First-principles data

compound	symmetry	theory	result
tetragonal ZnCd2Se2Te	I-4m2, #119	r2SCAN+SOC	cell volume (12 atoms) 343.3 Å³
PtSeO4	I-4	SCAN	cell volume 160.4 Å³; number of atoms in the cell 12
trigonal Al2In4N5P	P3m1, #156	PET-MAD-S 1.6 (machine-learned potential)	cell volume 183.6 Å³; number of atoms in the cell 12; volume per atom 15.30 Å³
Mn3P2	P-4m2	DFT (r2SCAN)	cell volume (5 atoms) 75.05 Å³